Computed values

Task: estimate the BEEF-vdW result for an isolated sheet of monoclinic TiMoS₄ (Cm, no. 8) (1-layer).
Answer: cleavage energy E_cl 0.25 J/m²

Task: estimate the r2SCAN+U result for tetragonal BaYCuCoO₅ (P4mm, no. 99).
Answer: electron effective mass 1.00 m_e